Formula  Space group  Functional  Result
Ta2 Zn1  No. 69  DFT-r2SCAN  cell volume V 202.1 Å³; number of formula units Z 4
As2 Co2 Ni3  No. 72  DFT-PBEsol  unit cell volume 317.9 Å³; number of atoms in the cell 28; volume per atom 11.36 Å³
2H-AuAlO2  P63/mmc  DFT-r2SCAN  unit cell volume 89.02 Å³; number of atoms in the cell 8
Hf1 O6 S2  No. 205  MACE-MPA-0 (machine-learned potential)  volume of the conventional unit cell 597.9 Å³; number of formula units Z 4